Calculated properties

PBE predicts that In2AlP3 (P3m1, no. 156) has a unit cell volume of 146.4 Å³ and a number of formula units Z of 1.

r2SCAN+rVV10 gives PmP2O6Br (P21, no. 4) a unit cell volume (60 atoms) of 925.8 Å³.